Computed values

tetragonal ordered Sr0.5Ca0.5O (P4/mmm), at 6 GPa | DSH | calculated band gap: 6.43 eV
cubic Cr-Os compound Cr2Os (Fd-3m) | WC | calculated band gap: 0.00 eV
orthorhombic CsHfCl5 (cesium hafnium chloride) (Immm) | HSE06 hybrid DFT | calculated band gap: 4.59 eV
triclinic C13H20ClN3O2 (P-1) | HSE06 hybrid DFT | calculated band gap: 3.97 eV
tetragonal Cu2 Ge1 Mg1 Se4 (I-42m) | r2SCAN meta-GGA | calculated band gap: 0.46 eV